Computed values

monoclinic V8Al3 (C2/m, no. 12) was studied in r²SCAN, where its energy above hull (E_hull) equals 105 meV/atom, its cohesive energy of the solid equals 4.55 eV per atom, its DOS at EF equals 0.85 per eV per atom, its Sommerfeld parameter γ from the bare DOS at EF equals 22.1 mJ/(mol K²) and its ρ equals 5.35 g/cm³.
A film with its surfaces parallel to the (10-10) planes of ScCoGe (film thickness ~11 Å, plane indexed on the ordered lattice) was studied in PBEsol+DMFT, where its γel equals 7.743 mJ/(mol K²).
tetragonal YNbSi(001) surface (I4/mmm, no. 139) (15.5 Å slab) was studied in PBEsol+DMFT, where its γel equals 6.471 mJ/(mol K²).
Within r²SCAN+rVV10, MgInF3 (C2/m) is found to have a phonon contribution to the entropy (T = 50 K) of 24.0 J/(mol K), a phonon contribution to the entropy (T = 100 K) of 54.5 J/(mol K), a phonon contribution to the entropy (T = 200 K) of 107.5 J/(mol K), a phonon contribution to the entropy (T = 298 K) of 147.5 J/(mol K), a phonon contribution to the entropy (T = 600 K) of 228.0 J/(mol K) and a phonon contribution to the entropy (T = 1000 K) of 290.0 J/(mol K).
Within r²SCAN, hexagonal Cu4AuZn (P6/mmm, no. 191) is found to have an energy above hull (E_hull) of 54 meV/atom, a cohesive energy of the solid of 3.44 eV per atom, a DOS at EF of 0.28 per eV per atom, a Sommerfeld parameter γ from the bare DOS at EF of 4.02 mJ/(mol K²), a ρ of 11.06 g/cm³ and a ΔHf (incl. SOC) of -0.037 eV per atom.
Within r²SCAN, NbIrCuAl (F-43m) is found to have a lowest Γ-point phonon frequency excluding acoustic modes (imaginary reported as negative) of 99.72 cm⁻¹, a linear CTE α_avg (300 K) of 10.39 10⁻⁶/K, a thermodynamic Grüneisen parameter γth at 300 K of 2.536, a CP(T = 300 K) of 95.12 J/(mol K) and an entropy at 298.15 K of 139.40 J/(mol K).
Within r²SCAN, Sc3Zr3NiTe2 (P-62m) is found to have an energy above hull (E_hull) of 52 meV/atom, a cohesive energy of the solid of 4.93 eV per atom, a DOS at EF of 0.71 per eV per atom, a Sommerfeld parameter γ from the bare DOS at EF of 15.12 mJ/(mol K²), a ρ of 6.32 g/cm³ and a ΔHf (incl. SOC) of -0.660 eV per atom.
LaIrZnGe2 (I-4m2) was studied in r²SCAN, where its energy above hull (E_hull) equals 102 meV/atom, its cohesive energy of the solid equals 4.71 eV per atom, its DOS at EF equals 0.47 per eV per atom, its Sommerfeld parameter γ from the bare DOS at EF equals 5.60 mJ/(mol K²), its ρ equals 9.48 g/cm³ and its ΔHf (incl. SOC) equals -0.647 eV per atom.
Within PBEsol+DMFT, monoclinic TiWO3 (C2/m, no. 12) is found to have a γel of 11.855 mJ/(mol K²).
Within PBEsol+DMFT, orthorhombic RuPtAl2 (Pmmm, no. 47) is found to have a γel of 1.972 mJ/(mol K²).
hexagonal Mn4ZnSnC2 (P-6m2, no. 187) was studied in r²SCAN, where its energy above hull (E_hull) equals 102 meV/atom, its cohesive energy of the solid equals 4.10 eV per atom, its DOS at EF equals 0.35 per eV per atom, its Sommerfeld parameter γ from the bare DOS at EF equals 6.56 mJ/(mol K²), its ρ equals 7.11 g/cm³ and its ΔHf (incl. SOC) equals 0.010 eV per atom.
Within PET-MAD, by thermodynamic integration, tetragonal Nb2MoSi2 (P4/mbm, no. 127) is found to have a melting temperature from a universal interatomic potential of 2115 K, a uMLIP-predicted latent heat of melting of 179.5 kJ/mol and a volume change on melting (universal potential) of 4.9 %.
tetragonal Ni4Au3(100) surface (I4/mmm, no. 139) (4.1 Å slab) was studied in PBEsol+DMFT, where its γel equals 148.05 mJ/(mol K²).
Hf3Zr2Rh3 (Immm) was studied in r²SCAN, where its energy above hull (E_hull) equals 45 meV/atom, its cohesive energy of the solid equals 6.51 eV per atom, its DOS at EF equals 0.57 per eV per atom, its Sommerfeld parameter γ from the bare DOS at EF equals 10.72 mJ/(mol K²), its ρ equals 11.6 g/cm³ and its ΔHf (incl. SOC) equals -0.672 eV per atom.
tetragonal NaFeP (P4/nmm, no. 129) was studied in PBEsol+DMFT, where its γel equals 3.591 mJ/(mol K²).
Within r²SCAN, orthorhombic BaPd2Si (Cmcm, no. 63) is found to have an energy above hull (E_hull) of 23 meV/atom, a cohesive energy of the solid of 4.46 eV per atom, a DOS at EF of 0.39 per eV per atom, a Sommerfeld parameter γ from the bare DOS at EF of 3.72 mJ/(mol K²) and a ρ of 6.95 g/cm³.
AgAuAl2Te4 (I-4) was studied in r²SCAN+rVV10, where its phonon contribution to the entropy (T = 50 K) equals 76.8 J/(mol K), its phonon contribution to the entropy (T = 100 K) equals 157.6 J/(mol K), its phonon contribution to the entropy (T = 200 K) equals 268.8 J/(mol K), its phonon contribution to the entropy (T = 298 K) equals 341.6 J/(mol K), its phonon contribution to the entropy (T = 600 K) equals 477.6 J/(mol K) and its phonon contribution to the entropy (T = 1000 K) equals 578.4 J/(mol K).
orthorhombic SrLaMg10 (Pmmm, no. 47) was studied in r²SCAN, where its energy above hull (E_hull) equals 30 meV/atom, its cohesive energy of the solid equals 1.97 eV per atom, its DOS at EF equals 0.54 per eV per atom, its Sommerfeld parameter γ from the bare DOS at EF equals 15.4 mJ/(mol K²) and its ρ equals 2.40 g/cm³.
monoclinic MoP2 (C2/m, no. 12) was studied in PET-OMAD-S (machine-learned potential), where its lowest Γ-point phonon frequency excluding acoustic modes (imaginary reported as negative) equals 178.3 cm⁻¹, its linear CTE α_avg (300 K) equals 5.935 10⁻⁶/K, its thermodynamic Grüneisen parameter γth at 300 K equals 1.274, its CP(T = 300 K) equals 64.05 J/(mol K) and its entropy at 298.15 K equals 61.92 J/(mol K).
Within r²SCAN, tetragonal Ta5Ga3 (I4/mcm, no. 140) is found to have a Cp at 300 K of 194.4 J/(mol K), a specific heat c at T = 300 K of 0.175 kJ/(kg K) and an electronic contribution to the heat capacity of 3.2 J/(mol K).
hexagonal PdGaO2 (P6_3/mmc, no. 194) was studied in r²SCAN, where its energy above hull (E_hull) equals 22 meV/atom, its cohesive energy of the solid equals 4.58 eV per atom, its DOS at EF equals 0.11 per eV per atom, its Sommerfeld parameter γ from the bare DOS at EF equals 1.08 mJ/(mol K²) and its ρ equals 7.66 g/cm³.
tetragonal MgNiN(110) surface (P4/mmm, no. 123) (8.8 Å slab) was studied in PBEsol+DMFT, where its γel equals 8.520 mJ/(mol K²).
Within r²SCAN, cubic Y2Pd6Si (Fm-3m, no. 225) is found to have an energy above hull (E_hull) of 51 meV/atom, a cohesive energy of the solid of 5.06 eV per atom, a DOS at EF of 0.37 per eV per atom, a Sommerfeld parameter γ from the bare DOS at EF of 7.83 mJ/(mol K²) and a ρ of 8.85 g/cm³.
Within r²SCAN, Pd3In7 (Im-3m) is found to have a mean atomic volume Vat (T = 300 K) of 21.75 Å^3/atom, a crystal density (300 K) of 8.58 g/cm³, a bulk modulus without zero-point or thermal effects of 86 GPa, a 0 K bulk modulus of 84 GPa, a 300 K bulk modulus of 80 GPa and a Cp at 300 K of 252 J/(mol K).